Be2CaAsP [C2/m] by DFT (PBE) -> cell volume (20 atoms) 337.5 Å³
wurtzite BiGa [P6_3mc] by HSE06+D3 -> cell volume (Z = 2) 121.6 Å³
Mo2Ta2Nb3 [R-3m] by HSE06 hybrid DFT -> unit cell volume (hexagonal axes) 359.0 Å³, number of formula units Z 3, volume per atom 17.09 Å³
Cu4PtCa [P-6m2] by r2SCAN meta-GGA -> volume of the unit cell (6 atoms) 92.16 Å³
V2ZrC2 [R-3m] by BEEF-vdW -> cell volume V (hexagonal axes) 178.9 Å³, number of formula units Z 3
MoCrLiCl7 [P2/c] by r2SCAN meta-GGA -> volume of the conventional unit cell 544.8 Å³, number of atoms in the cell 20
GdLi3I3Br3 [R3] by r2SCAN+rVV10 -> volume of the unit cell (hexagonal axes, 30 atoms) 873.9 Å³, volume per atom 29.13 Å³
BiPbO2F [P2_1/m] by r2SCAN meta-GGA -> volume of the unit cell 178.8 Å³, number of atoms in the cell 10
AlH3 [R-3c] by DFT (PBE) -> unit-cell volume (hexagonal axes, Z = 6) 206.4 Å³, volume per atom 8.600 Å³
Rh3NiSr2 [R-3m] by r2SCAN meta-GGA -> cell volume V (hexagonal axes) 330.8 Å³, number of atoms in the cell 18
Cu6InSn [P-6m2] by HISS -> cell volume V 113.7 Å³, number of formula units Z 1
NiPd [R-3m] by DFT (PBE) -> volume of the unit cell (hexagonal axes, 6 atoms) 80.04 Å³, volume per atom 13.34 Å³